DFT results

formula, space group, system, theory, remark, result
Ca3C3Cl2, "Cmcm, #63", -, r2SCAN, -, stiffness coefficient c44 19.9 GPa; stiffness coefficient c55 10.7 GPa; stiffness coefficient c66 30.1 GPa
MoPd5Au2, I4/mmm, -, r2SCAN, -, closest Mo–Pd contact distance 2.72 Å; shortest Pd–Pd bond length 2.72 Å; shortest Au–Au bond length 2.81 Å
Sr2YAg5S6(31-1), "C2/m, #12", -, r2SCAN, -, surface ionization energy 4.84 eV
CdAl4Sb4S, "R3m, #160", for T = 300 K, r2SCAN+rVV10, -, lattice component of thermal conductivity (κl) 13 W/(m K); lattice contribution to thermal conductivity in the isotopically pure limit 13 W/(m K); lattice thermal conductivity at a grain size of 100 nm 6.1 W/(m K); thermal diffusivity due to phonons 9.7 mm²/s; volumetric heat capacity at constant volume 1.33 MJ/(m³ K); specific-heat-weighted anharmonic phonon linewidth in percent of frequency 0.64
MgHg2Se3, "Imm2, #44", -, r2SCAN+rVV10 and r2SCAN, signs depend on the cell's orientation, piezoelectric stress constant (e15) -0.32 C/m²; piezoelectric stress constant (e24) 0.32 C/m²; piezoelectric stress constant (e31) -0.38 C/m²; piezoelectric stress constant (e32) 0.30 C/m²; piezoelectric stress constant (e33) 0.07 C/m²
K2MgH4(001), "I4/mmm, #139", film 20.1 angstroms in thickness, BEEF-vdW, -, calculated band gap 2.41 eV
Mn2SnF8, "C2/m, #12", -, r2SCAN+U, -, E_hull 44 meV/atom; ρ 4.54 g/cm3; formation energy E_f calculated with spin–orbit coupling (SOC) -2.831 eV per atom
MgSnBi2, "P4/mmm, #123", -, r2SCAN, doubtful, DOS within ~0.2 eV of EF 0.477 states/eV per atom; Fermi-surface average of vF 8.039 10⁵ m/s
TbPdTl(30-32), "P-62m, #189", -, r2SCAN, -, vacuum work function 3.64 eV
ordered In0.25Al0.75Te, "P63mc, #186", -, HSE06 + spin-orbit coupling, -, intrinsic Seebeck coefficient at 600 K with DOS scattering 779 μV/K; intrinsic Seebeck coefficient at 900 K with DOS scattering 527 μV/K
KNi(CO3)2, "R-3, #148", -, r2SCAN+U, -, avg. Bader charge (K) 0.89 e; avg. Bader charge (Ni) 1.49 e; avg. Bader charge (C) 2.40 e; avg. Bader charge (O) -1.20 e
P4/mmm MnAl(201) contact to Cmcm Ta3N5(001), -, -, r2SCAN+rVV10 with HSE06 band edges, this method failed a lab check: a barrier's change between two metals on one substrate, electron Schottky barrier 0.16 eV; hole Schottky barrier 2.08 eV